DFT results

Ga4N3As (Pm), neutral Ga vacancy (site 2 of 4), 32-atom cell
functional: r²SCAN
computed HOMO-LUMO gap: 0.000 eV